First-principles data

| Formula | Symmetry | Theory | Result | measured |
|---|---|---|---|---|
| SrCaZnSbAs | Cmc21 | r2SCAN+rVV10 | shear modulus G 33.5 GPa; Young's modulus 81.6 GPa; Poisson's ratio 0.22; ρ_calc 4.83 g cm⁻³; K 47.4 GPa; elastic anisotropy index Aᵁ 0.20 | - |
| NiPt2Sn6 | P-3m1, no. 164 | DFT (r2SCAN) | shear modulus G 30 GPa; Young's modulus 82 GPa | - |
| antiperovskite Nd3PbN | - | DFT (r2SCAN) | shear modulus G 51 GPa; Young's modulus 126 GPa | - |
| FeAl | P4/mmm | DFT (r2SCAN) | shear modulus G 81 GPa; Young's modulus 205 GPa | FeAl (B2, Pm-3m): Young's modulus = 261 GPa |
| CaAgSn | P-6m2 | DFT (r2SCAN) | shear modulus G 34 GPa; Young's modulus 83 GPa | - |
| CuIrS2 | C2/m | DFT (r2SCAN) | shear modulus G 45.3 GPa; Young's modulus 121 GPa; Poisson's ratio 0.34; ρ_calc 7.96 g cm⁻³; K 116 GPa; elastic anisotropy index Aᵁ 1.2 | - |
| TaPd4Au4 | I4/mmm, no. 139 | DFT (r2SCAN) | shear modulus G 52.9 GPa; Young's modulus 144 GPa; Poisson's ratio 0.36; ρ_calc 15.9 g cm⁻³; K 175 GPa; elastic anisotropy index Aᵁ 0.62 | - |
| 2H-BaNiO3 | P63/mmc, no. 194 | r2SCAN+U | shear modulus G 29.4 GPa; Young's modulus 80.3 GPa; Poisson's ratio 0.36; ρ_calc 6.13 g cm⁻³; K 97.9 GPa; elastic anisotropy index Aᵁ 11 | - |